Computed values

crystal, symmetry, case, functional, remark, result, measured
SrAg2Si2, "I4/mmm, #139", -, optB88-vdW, -, density of states within about 0.2 eV of the Fermi energy 0.296 states/eV per atom, -
YNiB2, "Amm2, #38", +0.75% uniaxial strain along [100], CHGNet 0.3.0 (machine-learned potential), -, wavenumber of the lowest-lying optical phonon at the Brillouin zone centre (negative if imaginary) 103.2 1/cm, -
In2TeSe2, "C2/m, #12", p-type transport, r2SCAN with spin–orbit coupling, "The undoped crystal's own electrons and holes change the coefficient by 10 μV/K or more up to 10¹⁸ per cm³ at 600 K and up to 10¹⁹ at 900 K, and the second set's often at heavier doping and lower temperature too. Those values, of which some even have their sign reversed, hang on the gap, and on giving electrons and holes the same relaxation time. r2SCAN usually makes a gap too narrow. HSE06 gives these bands a gap of 0.91 eV", absolute Seebeck coefficient S(T = 600 K) at doping level N = 1e+18 cm⁻³ 559 μV/K; absolute Seebeck coefficient S(T = 600 K) at doping level N = 1e+19 cm⁻³ 388 μV/K; absolute Seebeck coefficient S(T = 600 K) at doping level N = 1e+20 cm⁻³ 190 μV/K; absolute Seebeck coefficient S(T = 600 K) at doping level N = 1e+21 cm⁻³ 23 μV/K, -
Ag7AsS6, "P2_13, #198", on the r2SCAN structure, DD-RSH-CAM with spin-orbit coupling, -, computed energy band gap 1.75 eV, -
Ag8Zn2Ga, "C2/m, #12", -, r2SCAN, -, DOS at the Fermi level 0.26 per eV per atom, -
YCu11Al, "C2/m, #12", -, r2SCAN, -, "number of 4d electrons per yttrium atom in filled states 2.2; yttrium 4d band centre (filled states only, Fermi level at zero) -2.90 eV; number of 3d electrons per copper atom in filled states 9.8; copper 3d band centre (filled states only, Fermi level at zero) -3.19 eV; number of 3p electrons per aluminum atom in filled states 2.9; aluminum 3p band centre (filled states only, Fermi level at zero) -3.75 eV", -
MgCdZn4Se2Te4, "C222, #21", +1.2% shear strain between [100] and [010], r2SCAN, -, wavenumber of the lowest-lying optical phonon at the Brillouin zone centre (negative if imaginary) 43.10 1/cm; ε_∞ (isotropic average) 6.883; static refractive index n(0) averaged over directions 2.624, -
rhombohedral bismuth(III) selenide, -, at 300 K, r2SCAN+rVV10, -, "lattice thermal conductivity 2.1 W m⁻¹ K⁻¹; lattice thermal conductivity κ_pure of isotopically pure material 2.1 W m⁻¹ K⁻¹; lattice thermal conductivity at a grain size of 100 nm 1.4 W m⁻¹ K⁻¹; lattice thermal diffusivity α_L 1.5 mm²/s; volumetric specific heat at constant volume 1.39 MJ/(m³ K); anharmonic linewidth/frequency (heat-capacity-weighted, %) 3.6", "thermal conductivity 2.4 W/(m K) (tetradymite, 300 K)"